At the r²SCAN + spin-orbit coupling level, holes in Cd₂ZnSe₃ (Imm2) shows a Seebeck coefficient at 600 K (doping 1e+18 per cm³) of 605 μV/K, a Seebeck coefficient at 600 K (doping 1e+19 per cm³) of 409 μV/K, a Seebeck coefficient at 600 K (doping 1e+20 per cm³) of 225 μV/K and a Seebeck coefficient at 600 K (doping 1e+21 per cm³) of 95 μV/K.

At the r²SCAN+rVV10 with HSE06 band edges level, the Ti₃InN(100)/gallium phosphide (110) interface (remark: this method failed a lab check: a barrier's change between two metals on one substrate) shows an electron barrier of 1.27 eV and a hole barrier of 0.94 eV.

According to optB88-vdW, C6F4Cl2 (P21/c) (remark: doubtful) has a hole mass (harmonic mean over directions) of 5.236 m_e.

According to r²SCAN, the Ho₃TaO₇(011) surface (C222₁) (remark: 4f levels left out) has a surface ionization energy of 6.5 eV.